[r2SCAN+rVV10] LaBN₂ (R3̄c): theoretical density = 5.72 g/cm³, E_hull (compound itself excluded from the hull) = 19 meV/atom, cohesive energy Ec = 6.63 eV atom⁻¹
[r²SCAN] NbGaAl2 (I4/mmm): theoretical density = 5.70 g/cm³, E_hull (compound itself excluded from the hull) = -12 meV/atom, cohesive energy Ec = 4.58 eV atom⁻¹, D(EF) = 0.09 per eV per atom
[r²SCAN] Ca₂Cd₃Zn (R3̄m): theoretical density = 5.63 g/cm³, cohesive energy Ec = 1.79 eV atom⁻¹, D(EF) = 0.48 per eV per atom
[r2SCAN+rVV10] Mn₂CrO₆ (C2/m): theoretical density = 5.17 g/cm³, E_hull (compound itself excluded from the hull) = 13 meV/atom, cohesive energy Ec = 5.20 eV atom⁻¹, D(EF) = 0.14 per eV per atom